| compound | symmetry | functional | remark | net magnetic moment [μB per formula unit] |
|---|---|---|---|---|
| In3AsP2 | Imm2 | r2SCAN+rVV10 | - | 0.00 |
| CsY6Ni3Si3Cl6 | P-62m | r2SCAN+rVV10 | the magnetic order is undecided | 1.40 |